{"compound": "CaPd(PO4)2", "space_group": "P-3", "method": "DFT (r2SCAN)", "effective mass of conduction electrons within the a–b plane [m0]": 11, "c-axis electron effective mass [m0]": 11}
{"compound": "PbBAsO5", "space_group": "P31", "method": "DFT (r2SCAN)", "effective mass of conduction electrons within the a–b plane [m0]": 0.87, "c-axis electron effective mass [m0]": 0.75}
{"compound": "lithium samarium terbium telluride Li4Sm3TbTe8", "space_group": "No. 166", "method": "r²SCAN+rVV10", "effective mass of conduction electrons within the a–b plane [m0]": 0.39, "c-axis electron effective mass [m0]": 0.49}
{"compound": "C10H14B2Cl4N2O4Pd", "space_group": "No. 2", "method": "r²SCAN+rVV10", "electron m* at 7° relative to the c axis [m0]": 0.87, "effective mass of conduction electrons along a direction inclined 8° to the reciprocal lattice vector a* [m0]": 1.7, "conduction-band effective mass 14° off the ac-plane normal [m0]": 6.6}
{"compound": "lithium manganese oxide Li2MnO2", "space_group": "No. 164", "method": "r²SCAN+U", "effective mass of conduction electrons within the a–b plane [m0]": 0.51, "c-axis electron effective mass [m0]": 0.50}
{"compound": "MnSn4Se5", "space_group": "I4", "method": "r²SCAN+rVV10", "effective mass of conduction electrons within the a–b plane [m0]": 0.30, "c-axis electron effective mass [m0]": 0.17}
{"compound": "K3Bi3ZrS8", "space_group": "R-3m", "method": "r²SCAN+rVV10", "effective mass of conduction electrons within the a–b plane [m0]": 0.31, "c-axis electron effective mass [m0]": 6.8}
{"compound": "LiVN2", "space_group": "Pna21", "method": "DFT (r2SCAN)", "c-axis electron effective mass [m0]": 0.74, "electron effective mass along the a axis [m0]": 2.3, "electron effective mass along b [m0]": 2.8}